Simulation summary

ZnAl₂S₄ in Fd3̄m, no. 227, Fe_Zn center / r2SCAN with HSE06 band edges / number of unpaired electrons in the +1 charge state: 5 / number of unpaired electrons in the 0 charge state: 4 / number of unpaired electrons in the -1 charge state: 3
Rb₂CuTaSe₄ in Fddd, no. 70, Co_Ta center / r2SCAN+rVV10 with HSE06 band edges (remark: further charges may be stable) / number of unpaired electrons in the +1 charge state: 1 / number of unpaired electrons in the 0 charge state: 0.00 / number of unpaired electrons in the -1 charge state: 5 / number of unpaired electrons in the -2 charge state: 4